monoclinic TiBeRbTe3 (#11) was studied in r²SCAN+rVV10, where its states at Fermi level with spin-orbit coupling equals 0.10 per eV per atom.